First-principles data

When LaMoO₃ (No. 62) is calculated with HSE, the unit cell volume (20 atoms) is 262.6 Å³ and the volume per atom is 13.13 Å³.
We ran r²SCAN on La₄Si₃O₁₂ (No. 220) and found that its unit cell volume is 1102 Å³ and its number of formula units Z is 4.
When CsPd₂Te₃ (No. 164) is calculated with r²SCAN, the unit cell volume (Z = 2) is 413.6 Å³.
We ran r²SCAN on Pd₅B (No. 14) and found that its unit cell volume is 331.9 Å³ and its number of atoms in the cell is 24.